{"formula": "BaMg", "sg": "Pm-3m, no. 221", "xc": "DFT (r2SCAN)", "calculated density [g/cc]": 3.19, "formation energy with respect to competing phases [meV/atom]": 20, "crystal binding energy relative to isolated atoms [eV/atom]": 1.93, "density of states at the Fermi energy [per eV per atom]": 0.77}
{"formula": "Na4Cd3ZnF12", "sg": "R3", "xc": "r2SCAN, at 0 K, by one route", "spontaneous polarisation [μC/cm²]": 28.6}